First-principles data

Formula  Symmetry  Case  Theory  Remark  Result
Fe$_{4}$Rh$_{2}$GaSi  No. 115  -  r2SCAN meta-GGA  -  interband ε2 (3 eV) 19; interband ε2 (5 eV) 8.8
Ag₂MnInSe₄  I4̄  -  r2SCAN+rVV10  metallic, and in good metals electrons carry most of the heat  bulk over shear modulus 6.92; longitudinal sound speed 3.43 km/s; transverse sound speed 1.19 km/s; mean sound speed 1.36 km/s; Debye temperature 136 K; minimum lattice thermal conductivity 0.37 W/(m K)
Ag$_{3}$Al$_{5}$  No. 8  -  r2SCAN meta-GGA  -  states at the Fermi level per eV per atom of its element (Ag 4d) 0.035; states at the Fermi level per eV per atom of its element (Al 3p) 0.19
Pd(PO$_{4}$)(OH)  No. 2  -  r2SCAN meta-GGA  -  hole mass (at 10° from [11−1]) 1.5 m_e; hole mass (at 28° from [101]) 3.6 m_e; hole mass (at 20° from the normal to the ac plane) 9.0 m_e
Zn$_{2}$Al$_{7}$  No. 162  (10$\bar{1}$0) surface, 16.9 Å thick film  r2SCAN meta-GGA  -  surface energy 0.97 J/m²
LaPdSi$_{2}$  No. 63  -  r2SCAN meta-GGA  -  states at the Fermi level per eV per atom of its element (La 5d) 0.48; states at the Fermi level per eV per atom of its element (La 4f) 0.085; states at the Fermi level per eV per atom of its element (Pd 4d) 0.20; states at the Fermi level per eV per atom of its element (Si 3p) 0.27
Li$_{2}$PbOsCl$_{8}$  No. 2  189Os Mössbauer effect  r2SCAN+rVV10  -  isomer shift against a source of ¹⁸⁹Ir (Os) 1.01 mm/s
VNiZn  I4mm  -  r2SCAN meta-GGA  -  interband ε2 (3 eV) 18; interband ε2 (5 eV) 7.1
SrCr$_{2}$O$_{4}$  No. 59  -  r2SCAN+U  -  net magnetic moment 0.00 μB per atom
Cs$_{2}$CuBr$_{3}$Cl  No. 71  -  HSE06 hybrid DFT  -  theoretical least direct gap 1.31 eV
V$_{2}$CSb  No. 194  (0001) plane strained biaxially by +4.5%  r2SCAN+D3(BJ)-ATM  -  density of states within about 0.2 eV of the Fermi level 0.859 states/eV per atom; energy relative to the unstrained cell 50.46 meV/atom; mean in-plane stress, positive in tension 12.77 GPa
Na$_{3}$GaS$_{3}$  No. 14  -  r2SCAN meta-GGA  -  electrons per atom (filled shells, Ga 4s) 0.9; band centre from the valence band top (filled shells, Ga 4s) -7.00 eV; electrons per atom (filled shells, Ga 4p) 1.8; electrons per atom (filled shells, S 3p) 5.0; band centre from the valence band top (filled shells, S 3p) -1.30 eV